Computed values

## SrAg₂O₂ (I4₁/amd)
r²SCAN results
magnetic moment per formula unit: 0.00 μB